First-principles data

N12-SX gives Ag1 O4 Os1 (space group I4̄) (remark: another spin order may be lower) a net moment of 1.00 μB/formula unit.
r2SCAN gives Cr1 Mg1 N8 Sc3 Zr3 (space group R3̄m) (remark: the magnetic order is undecided) a net moment of 0.00 μB/formula unit.
r2SCAN-L predicts that Cr2 Nb1 Se6 (space group C2/m) has a net moment of 5.21 μB/formula unit.
r2SCAN+U+rVV10 gives Mn2 O6 Si1 Sn1 (space group P1̄) a net moment of 0.00 μB/formula unit.